Simulation summary

rhombohedral Fe4NiZnO8 (R3m) by r2SCAN+U -> magnetic moment 18.00 μB per formula unit
Sr4CrO6 (R-3c) by DFT-r2SCAN (remark: the magnetic order is undecided) -> magnetic moment 2.00 μB per formula unit
CsZr3Bi5 (P6/mmm) by r2SCAN+rVV10 -> magnetic moment 0.00 μB per formula unit
NdNi2Ge2 (I4/mmm) by DFT-r2SCAN (remark: other calculations of this phase find no net moment) -> magnetic moment 3.71 μB per formula unit
orthorhombic Ce2LiO3H (Immm) by DFT-r2SCAN (remark: other calculations of this phase find no net moment) -> magnetic moment 1.84 μB per formula unit
cubic Mn3Ge (Fm-3m) by DFT-r2SCAN (remark: doubtful: the cells may be in different spin or electronic states, so their differences needn't come from the stated change; another spin order may be lower) -> magnetic moment 7.18 μB per formula unit
PdNiBr6 (R-3) by DFT-HSE06 (remark: not the ground state) -> magnetic moment 2.0 μB per formula unit
tetragonal Mn4Y8Ba5O21 (I4/m) by r2SCAN+U -> magnetic moment 0.00 μB per formula unit